Simulation summary

1. ordered Sc₀.₄In₀.₂Al₀.₄N (space group R3̄m, no. 166): DFT-PBEsol elastic stiffness coefficient c13 95.83 GPa, elastic stiffness coefficient c33 479.5 GPa, elastic stiffness coefficient c44 137.0 GPa, ν_VRH 0.225, vL (polycrystal) 8.896 km s⁻¹, S-wave velocity of the polycrystalline material 5.297 km s⁻¹
2. cesium indium oxide CsInO₂ (space group R3̄m, no. 166): PBEsol+D3 elastic stiffness coefficient c13 45.31 GPa, elastic stiffness coefficient c33 169.1 GPa, elastic stiffness coefficient c44 34.48 GPa, ν_VRH 0.284, vL (polycrystal) 4.707 km s⁻¹, S-wave velocity of the polycrystalline material 2.586 km s⁻¹
3. intermetallic Zr₂MoAu (space group P4/mmm, no. 123): DFT-PBEsol elastic stiffness coefficient c13 121.6 GPa, elastic stiffness coefficient c33 190.8 GPa, elastic stiffness coefficient c44 36.52 GPa, free-carrier plasma energy averaged over all directions 4.796 eV, ħω_p,ab 4.594 eV, unscreened plasma frequency along c 5.178 eV
4. manganese disilicide (space group P4/mmm, no. 123): DFT (r2SCAN) elastic stiffness coefficient c13 114.6 GPa, elastic stiffness coefficient c33 391.4 GPa, elastic stiffness coefficient c44 116.2 GPa, ν_VRH 0.255, vL (polycrystal) 8.352 km s⁻¹, S-wave velocity of the polycrystalline material 4.789 km s⁻¹